DFT results

When Sr2NiAg [Amm2] is calculated with r²SCAN, the Fermi-level DOS projected onto Sr 4d orbitals (per eV per Sr atom) is 0.41, the Fermi-level DOS projected onto Ni 3d orbitals (per eV per Ni atom) is 0.47 and the Fermi-level DOS projected onto Ag 4d orbitals (per eV per Ag atom) is 0.031.
We ran r2SCAN+U on the (121) surface of Mg3VO4 [P2/c] and found that its VBM depth below vacuum is 2.50 eV.
We ran r²SCAN on Ti3Pd4As4 [Pm] and found that its D(E_F) is 0.19 per eV per atom.
We ran HSE06 on MnOSe [Pnma] and found that its theoretical smallest direct band-gap energy E_g,dir is 1.16 eV.
We ran HSE06 on the (110) surface of BaPd2O3 [I41/amd] (terminated by a half layer of Pd, with BaO3 beneath, from the bulk band edges) and found that its VBM depth below vacuum is 5.60 eV.
We ran r2SCAN+U on Cs2Zn3NpF12 [R-3m] and found that its theoretical VBM–CBM gap is 2.40 eV.
When La8GeAs3Te4 [R-3m] is calculated with r2SCAN+rVV10, the electric field gradient V_zz at Ge is 0.99 ×10²¹ V/m², the Ge-site field-gradient asymmetry parameter is 0.00, the Ge NQCC (absolute value) is 4.70 MHz, the highest-frequency Ge NQR line is 0.784 MHz, the electric field gradient V_zz at As is 1.09 ×10²¹ V/m² and the As-site field-gradient asymmetry parameter is 0.72.
When RbTlSe5 [Cm] is calculated with r2SCAN+rVV10, the elastic tensor component C46 is -6.3 GPa.
When YScGa [P-62m] is calculated with r²SCAN, the reflectance (λ = 450 nm) is 43 %, the reflectance (λ = 550 nm) is 49 %, the reflectance (λ = 633 nm) is 55 % and the reflectance (λ = 650 nm) is 54 %.
We ran r²SCAN on LiNi3Fe3O8 [R-3m] and found that its mass per unit volume is 5.74 g cm⁻³ and its E_coh is 4.89 eV per atom.
We ran r²SCAN on Sr2LaAu3 [Cmmm] and found that its theoretical VBM–CBM gap is 0.00 eV.
We ran r2SCAN with spin–orbit coupling on CuRhO2 [P63/mmc] and found that its SOC-induced valence-band spin splitting is 0.00 meV, its spin-splitting parameter α of the valence band is 0.00 eV Å, its CB spin splitting is 0.00 meV and its spin-splitting coefficient α for conduction electrons is 0.00 eV Å.
We ran r²SCAN on V3S5 [P1] and found that its elastic tensor component C11 is 176 GPa, its elastic tensor component C12 is 24.2 GPa, its elastic tensor component C13 is 30.1 GPa, its elastic tensor component C22 is 92.3 GPa, its elastic tensor component C23 is 29.1 GPa and its elastic tensor component C33 is 138 GPa.
When LuMoC2 [P63/mmc] is calculated with r²SCAN, the ω_log (r2SCAN) is 26.7 meV, the London magnetic penetration depth of the defect-free crystal from r2SCAN is 66 nm, the ξ_0 (clean limit, r2SCAN) is 10 nm, the superconducting gap variation over the Fermi surface (r2SCAN) is 32 %, the twice the first moment of the Eliashberg function α²F(ω) in r2SCAN is 1807 meV² and the thermodynamic critical field H_c at 0 K is 347 mT.
When Rb6InBi3 [P21/m] is calculated with r2SCAN+rVV10, the closest In–Bi contact distance is 2.82 Å, the shortest Rb–Rb bond length is 3.63 Å, the closest Rb–Bi contact distance is 3.65 Å and the closest Rb–In contact distance is 3.84 Å.
We ran r2SCAN+DMFT at 600 K, paramagnetic, with an assumed rate for phonons on Ca2RuO4 [P21/c] and found that its DMFT resistivity at 600 K is 426 uOhm cm.
When ZrSn2S4Se2 [P3m1] (-1.5% uniaxial strain along [11-20]) is calculated with DD-RSH-CAM, the theoretical VBM–CBM gap is 1.34 eV.
When R-3m YOF(0001) on P-3m1 CaI2(0001) is calculated with r2SCAN+rVV10, the ideal work of separation is 0.19 J/m², the shortest interatomic distance across the interface is 3.11 Å and the interface dipole Δ is 0.15 eV.
We ran LDA on HfZrMoCu [F-43m] and found that its mean atomic volume is 16.7 Å³/atom.
We ran GFN1-xTB (tight binding) on ordered Si0.5Sn0.5 [P63mc] (-1% biaxial strain in the (0001) plane) and found that its lowest zone-center optical phonon frequency (negative if imaginary) is 21.60 1/cm.
When TaSi [P213] is calculated with r²SCAN, the D(E_F) is 0.30 per eV per atom.
We ran r2SCAN+rVV10 on K4Au2BiSb [Amm2] and found that its Sb NQCC (absolute value) is 203 MHz and its highest-frequency Sb NQR line is 60.6 MHz.
We ran PET-OMat-S (machine-learned potential) on MgRhSi2 [P21/m] and found that its lowest zone-center optical phonon frequency (negative if imaginary) is 98.75 1/cm.
We ran r2SCAN+rVV10 on CsScNpS5 [Cmcm] and found that its mean atomic volume is 25.5 Å³/atom.
When TiIr3(111) on Sr3V2O8(0001) is calculated with r2SCAN+rVV10, the shortest interatomic distance across the interface is 2.01 Å and the interface dipole Δ is 3.73 eV.
We ran r²SCAN on ordered Cd0.25Zn0.75S0.75Se0.25 [Cm] (on the lattice of MgZn3S3Se) and found that its theoretical lowest direct bandgap is 2.088 eV.
We ran HSE06 on Ni3Si [Pm-3m] and found that its bulk modulus K is 235 GPa.
We ran HSE06 on the (011) surface of Ba2TiO4 [P21/c] (ending in O over O and Ba, from the bulk band edges) and found that its VBM depth below vacuum is 5.76 eV.
When KCaHoBr6 [P-31c] is calculated with r2SCAN+rVV10, the CBM effective mass is 3.50 m_e.
We ran r2SCAN+rVV10 on Nd3CuSnSe7 [P63] and found that its shear modulus is 25.2 GPa, its modulus of elasticity is 65.7 GPa, its Poisson's coefficient ν is 0.30, its mass per unit volume is 6.40 g cm⁻³, its bulk modulus is 53.0 GPa and its universal elastic anisotropy index is 1.3. As measured, it has a density of 6.4953 g/cm³ (hexagonal, calculated from lattice parameters).
When Mg3BN3 [P4/mmm] (+1.5% biaxial strain in the (001) plane) is calculated with PBEsol, the lowest zone-center optical phonon frequency (negative if imaginary) is 145.5 1/cm.
When KScC2O6 [R-3] is calculated with HSE06+BSE, the lowest direct exciton binding energy is 1.933 eV, the E_opt (first bright exciton) is 4.656 eV, the strong optical absorption onset E_onset at 10 μm⁻¹ is 4.613 eV, the reflectance at 589 nm is 7.777 % and the n(589 nm) is 1.773.